DFT results

Task: estimate the r²SCAN result for Al2CuY8 (C2/m, #12).
Answer: ⟨V_Bader⟩(Y) 23.1 Å3, ⟨V_Bader⟩(Cu) 36.3 Å3 and ⟨V_Bader⟩(Al) 40.7 Å3

Q: What does r²SCAN give for BeMgBN (P-3m1, #164)?
A: The enthalpy of formation is -0.8 eV per atom.